1. Ba3Al3N5 [P-1, No. 2]: r2SCAN meta-GGA modulus of rigidity (G) 46.5 GPa, Young's modulus 121 GPa, lateral contraction ratio ν 0.30, density 5.24 g/cc, inverse volume compressibility 102 GPa, A_U 1.3
2. Pd6Sn2P [P-62m, No. 189]: r2SCAN meta-GGA modulus of rigidity (G) 45.5 GPa, Young's modulus 125 GPa, lateral contraction ratio ν 0.37, density 10.4 g/cc, inverse volume compressibility 155 GPa, A_U 0.94
3. 2H-BaNiO3 [P6_3/mmc, No. 194]: r2SCAN+U modulus of rigidity (G) 29 GPa, Young's modulus 80 GPa
4. CaCu2Se2 [P-3m1]: r2SCAN meta-GGA modulus of rigidity (G) 14 GPa, Young's modulus 40 GPa